Calculated properties

ZrHf₂Ge₂ [P4/mbm] by SG4 -> unit-cell volume 185.4 Å³, number of atoms in the cell 10, volume per atom 18.54 Å³
InS [Fm3̄m] by MACE-MPA-0 (machine-learned potential) -> unit cell volume (Z = 4) 180.6 Å³, volume per atom 22.57 Å³
Si4SeS3 [C2] by r2SCAN+rVV10 -> conventional cell volume 392.4 Å³, number of formula units Z 2
Cd2In2Te5 [C2] by r2SCAN+rVV10 -> unit cell volume 1261 Å³, number of formula units Z 4